We ran r²SCAN on tetragonal ZnInAlS4 (space group I-4) and found that its lattice thermal conductivity κ_a at 300 K from r2SCAN BTE calculations is 9.69 W/m·K, its lattice thermal conductivity along the b axis at 300 K (BTE, r2SCAN) is 9.69 W/m·K, its phonon thermal conductivity along the c axis at 300 K from r2SCAN Boltzmann transport calculations is 11.12 W/m·K, its phonon mean free path at 50% cumulative lattice thermal conductivity at 300 K (BTE, r2SCAN) is 154.3 nm, its average LTC at 300 K excluding isotope scattering, from r2SCAN Boltzmann transport calculations is 10.30 W/m·K and its four-phonon (4ph) share of scattering among the phonons responsible for heat transport at 300 K from the Peierls–Boltzmann equation in r2SCAN is 9.0 %.
When an Yb atom occupying a Zr site in O66.67Zr33.33 glass is calculated with HSE06 (remark: this method failed its lab check; a learned potential made the glass), the standard deviation of the (0/-1) charge transition level above the VBM across sites is 0.26 eV and the standard deviation of the (-1/-2) charge transition level above the VBM across sites is 0.23 eV.
We ran r²SCAN on orthorhombic La6Ag5Al (space group Cmmm) and found that its elastic constant C44 is 22.2 GPa, its elastic constant C55 is 26.0 GPa and its elastic constant C66 is 10.9 GPa.
When monoclinic Ca3Ga4Ge2 (space group C2/m) is calculated with r²SCAN, the ħω_p is 2.97 eV, the square root of the mean-square Fermi velocity is 5.61 ×10⁵ m/s, the electrical resistivity times electron MFP is 33.1 ×10⁻¹⁶ Ω m², the minimum plasma frequency is 2.59 eV, the ħω_p (max) is 3.17 eV and the electrical resistivity times electron mean free path (ρ·λ) for transport along the best axis is 28.0 ×10⁻¹⁶ Ω m².
We ran r2SCAN+rVV10 on monoclinic Ta3Al3Bi4 (space group P2_1/c) and found that its volume per atom is 24.8 A^3/atom.
We ran optB86b-vdW on rhombohedral MgSc2Se (space group R-3m) and found that its ΔE_f is -0.78 eV per atom.
We ran r2SCAN+U+SOC on conduction-band electrons in rhombohedral MgNiO3 (space group R-3) (remark: The electrons are so heavy that they may hop rather than move in bands, which the calculation assumes) and found that its maximum PF/τ at 300 K is 25 ×10¹⁰ W/(m K² s), its maximum PF/τ at 600 K is 26 ×10¹⁰ W/(m K² s) and its maximum PF/τ at 900 K is 25 ×10¹⁰ W/(m K² s).
When rhombohedral CaLa2BiO6 (space group R3) is calculated with r²SCAN, the effective hole mass parallel to the ab plane is 9.2 mₑ.
When triclinic Sb4O2S3 (space group P-1) is calculated with r2SCAN+rVV10, the valence band DOS mass is 1.1 mₑ, the valence-band effective DOS at 300 K is 2.9e+19 cm^-3 and the energy separation ΔE to the next valence band is 0.89 eV.
We ran r²SCAN on Ca2CdNpO6 (space group R3) and found that its Np spin moment magnitude (with SOC) is 0.95 Bohr magnetons.
We ran r²SCAN on orthorhombic ScReGe2 (space group Pbam) and found that its Sc 3d projected DOS at the Fermi level (states/eV per Sc atom) is 0.31, its Re 5d projected DOS at the Fermi level (states/eV per Re atom) is 0.52, its Ge 4s projected DOS at the Fermi level (states/eV per Ge atom) is 0.014 and its Ge 4p projected DOS at the Fermi level (states/eV per Ge atom) is 0.10.
We ran r2SCAN+rVV10 on orthorhombic In5As3S3 (space group Pmm2) and found that its bulk modulus B is 37 GPa.
We ran r²SCAN on the (2 1 1) surface of cubic HfPd (space group Pm-3m) and found that its electron work function is 3.79 eV.
We ran DD-RSH-CAM on the Cu interstitial in ZnO and found that its zero-phonon transition energy for hole capture by the q = +1 defect is 2.73 eV and its ⟨ħω⟩ (h⁺ capture, initial q = +1) is 37 meV.
When orthorhombic Mg2HgZnTe2S2 (space group Fmm2) is calculated with PBEsol, the theoretical E_gap is 0.91 eV.
We ran r2SCAN+U on tetragonal Co2PaUO8 (space group I-4m2) and found that its Curie–Weiss temperature is -28 K.
We ran r²SCAN on filled skutterudite SrFe4P12 and found that its ħω_p is 1.34 eV, its square root of the mean-square Fermi velocity is 1.54 ×10⁵ m/s, its electrical resistivity times electron MFP is 56.3 ×10⁻¹⁶ Ω m² and its degree of spin polarization of the current is 24 %.
When LaGa4Al (space group Cmcm) is calculated with PBEsol (remark: without LO-TO splitting), the top zone-centre optical mode is 303 cm⁻¹.
When cubic Zn2Al (space group Fm-3m) is calculated with PBEsol, the DOS within ~0.2 eV of E_F is 0.329 states/eV per atom, the mean carrier speed at the Fermi energy is 12.42 10⁵ m/s, the direction-averaged Drude plasma frequency is 8.850 eV and the directionally averaged resistivity–mean free path product is 8.067 10⁻¹⁶ Ω m².
We ran HSE06 on monoclinic CdHg3Mg4S2Se6 (space group Cm) (+2% uniaxial strain along [010], other dimensions held) and found that its theoretical min. direct gap is 1.129 eV, its E_strained − E_unstrained is 2.439 meV/atom and its uniaxial normal stress (compression negative) is 1.480 GPa.
We ran r2SCAN+rVV10 on trigonal PtSe2(0001) with a hexagonal WN(0001) overlayer and found that its work of separation is 2.14 J/m^2, its shortest interatomic distance across the interface is 2.47 Å and its contact potential difference Φ(WN) − Φ(PtSe2) is 0.371 eV.
We ran MACE-MPA-0 (machine-learned potential) on Sc2CuAg (space group P4/mmm) and found that its ΔE_f is -0.28 eV per atom.
We ran r2SCAN+rVV10 on K2(SH)I (space group P21/m) and found that its average partial charge on potassium by Bader partitioning is 0.82 e, its average partial charge on hydrogen by Bader partitioning is -0.11 e, its average partial charge on sulfur by Bader partitioning is -0.73 e and its average partial charge on iodine by Bader partitioning is -0.81 e.
When a S antisite on the Cd site in hawleyite (CdS) (in the growth that favours it most) is calculated with r2SCAN with HSE06 band edges (remark: further charges may be stable), the E_form at the VBM (q = +2) is 1.10 eV, the E_form at the VBM (q = +1) is 1.34 eV and the E_form at the VBM (q = 0) is 2.17 eV.